Task: estimate the r2SCAN result for orthorhombic lithium gallium sulfide (absolute temperature 300 K).
Answer: phonon frequency below which 50% of the heat is carried 54 1/cm and phonon frequency below which 90% of the heat is carried 116 1/cm

Q: What does PET-OMat-S (machine-learned potential) give for NiRhLa<sub>2</sub>B<sub>2</sub>N<sub>2</sub> (#115)?
A: The C44 is 72.44 GPa, the ν<sub>H</sub> is 0.311, the longitudinal sound velocity v<sub>l</sub> (polycrystalline) is 5.715 km s⁻¹, the shear sound speed (polycrystalline) is 2.994 km s⁻¹ and the Debye temperature Θ<sub>D</sub> from the average sound velocity is 417.7 K.

Q: What does HSE06 give for migration of the Zn interstitial in diamond-cubic carbon (+2 charge state)?
A: The E<sub>mig</sub> for 3D diffusion is 0.86 eV.

Task: estimate the r2SCAN+SOC result for electrons in AlInCu<sub>2</sub>S<sub>4</sub> (#121) (remark: The undoped crystal's own electrons and holes change the coefficient by 10 μV/K or more up to 10¹⁸ per cm³ at 900 K, and the second set's often at heavier doping and lower temperature too. Those values hang on the gap, and on giving electrons and holes the same relaxation time. r2SCAN usually makes a gap too narrow. HSE06 gives these bands a gap of 1.75 eV).
Answer: maximum power factor divided by relaxation time at 600 K with a Seebeck coefficient magnitude of at least 100 μV/K 4.9 ×10¹⁰ W/(m K² s) and maximum power factor divided by relaxation time at 900 K with a Seebeck coefficient magnitude of at least 100 μV/K 10 ×10¹⁰ W/(m K² s)